According to r2SCAN, from the optical spectrum, BiY4O4Te (space group P4/mmm) has a Drude plasma energy ħω_p of 3.42 eV.
At the r2SCAN, from the optical spectrum level, RuNa4Si (space group P4/nmm) shows a Drude plasma energy ħω_p of 3.81 eV.
At the PBEsol, from the optical spectrum level, Sc8C3OS4 (space group R-3m) (wavelength: 633, thickness: 10) shows a Drude plasma energy ħω_p of 3.84 eV.